1. LaAu5Ga2Sn in P4/mmm, neutral Au vacancy (8-fold site), 36-atom cell, from the pure elements: mBEEF (remark: doubtful: it includes the strain energy of another functional's geometry) defect formation energy 0.71 eV
2. Hf1 K2 Se4 Sn1 in P2/m, No. 10, neutral missing Sn atom (VSn), 32-atom simulation cell: r2SCAN mean outward displacement of first-shell atoms from the defect site 0.076 angstrom, largest displacement magnitude among host-lattice atoms 0.224 angstrom
3. non-crystalline Ni-Si (39 at.% Si, balance Ni): r2SCAN (remark: a learned potential made the glass) harmonic specific heat at 500 K 0.509 J g⁻¹ K⁻¹, harmonic specific heat at 600 K 0.516 J g⁻¹ K⁻¹
4. La3FeO7 in Cmcm, (101) surface, ending in half a plane of O over O and O, from the bulk band edges: r2SCAN E_vac − E_VBM 5.36 eV